DFT results

r2SCAN gives Ga2N4SnZn in P-42m, No. 111 a cell volume V (Z = 1) of 98.88 Å³. LDA gives L12 FeNi3 a cell volume V (Z = 1) of 40.97 Å³. r2SCAN predicts that AgAl3La in I4mm, No. 107 has a cell volume V (Z = 2) of 210.8 Å³. PBEsol gives Cd3Te4Zn in Pm-3m, No. 221 a cell volume V of 208.2 Å³ and a number of formula units Z of 1. r2SCAN predicts that CuPt-ordered AlAs2Ga has a cell volume V (hexagonal axes) of 274.0 Å³ and a number of formula units Z of 3. MACE-MPA-0 (machine-learned potential) predicts that AcLaSe4Tl2 in P2/m, No. 10 has a cell volume V of 273.1 Å³ and a number of atoms in the cell of 8. r2SCAN predicts that CdCeO8Pa2 in I-4m2, No. 119 has a cell volume V of 313.2 Å³ and a number of atoms in the cell of 24. PBEsol gives Fe4Mn3Ni in C2/m, No. 12 a cell volume V (Z = 2) of 175.3 Å³ and a volume per atom of 10.95 Å³. r2SCAN+rVV10 gives chalcopyrite GaLiTe2 in I-42d, No. 122 a cell volume V of 471.7 Å³ and a number of formula units Z of 4. r2SCAN predicts that Cu3Eu2Ga4Zn in Cm, No. 8 has a cell volume V (Z = 4) of 728.9 Å³. r2SCAN+U gives MnO6TiW in P-31c, No. 163 a cell volume V of 205.4 Å³ and a number of atoms in the cell of 18. EAM (force field) gives Co5NiCu in I4mm a cell volume V (Z = 2) of 156.9 Å³.